Simulation summary

When Ge3N4 (I-43d) is calculated with HSE06, the theoretical E_g (direct) is 3.46 eV.

When KNa2Zn3P3 (P6_3/mmc) is calculated with HSE06, the theoretical E_g (direct) is 1.83 eV.

We ran HSE06 on ZrSe3 (P21/m) and found that its theoretical E_g (direct) is 1.37 eV.

We ran HSE06+D3 on SbAsTeSe2 (R3m) and found that its theoretical E_g (direct) is 0.20 eV, its ρ is 6.43 g/cc and its ΔE vs. competing phases is 7 meV atom⁻¹.

We ran HSE06 on Y2NCl3 (P2_1/m) and found that its theoretical E_g (direct) is 4.25 eV, its ρ is 3.46 g/cc and its ΔE vs. competing phases is 32 meV atom⁻¹.

We ran HSE06 on Ba3Ir(CN)3 (P6_3/m) and found that its theoretical E_g (direct) is 1.72 eV.

We ran HSE06 on CeHg3Se2F6 (P-3m1) and found that its theoretical E_g (direct) is 3.80 eV.

When Li2AlO2F (P-3m1) is calculated with HSE06, the theoretical E_g (direct) is 8.68 eV.